r2SCAN meta-GGA run on Ti4MoCo3 (P4/mmm) finished: conventional cell volume = 111.7 Å³, number of atoms in the cell = 8, volume per atom = 13.96 Å³
EAM (force field) run on Pt₄Pd (No. 12) finished: conventional cell volume (Z = 2) = 149.3 Å³
DFT (PBEsol) run on CrZrTaC3 (Imm2) finished: conventional cell volume (12 atoms) = 130.1 Å³, volume per atom = 10.84 Å³
r2SCAN meta-GGA run on Ti5Ge3 (P63/mcm) finished: conventional cell volume (16 atoms) = 256.3 Å³, volume per atom = 16.02 Å³
MACE-MPA-0 (machine-learned potential) run on ZnCdSnO₃ (No. 44) finished: conventional cell volume = 192.5 Å³, number of atoms in the cell = 12
r2SCAN+rVV10 run on NaZrInB (P-3m1) finished: conventional cell volume (Z = 2) = 155.4 Å³, volume per atom = 19.43 Å³
r2SCAN+rVV10 run on Pu₂Tl₃SbSe₆ (No. 12) finished: conventional cell volume = 705.6 Å³, number of atoms in the cell = 24
DFT (PBEsol) run on Ge₂Al₃GaO₈ (No. 1) finished: conventional cell volume = 195.0 Å³, number of formula units Z = 1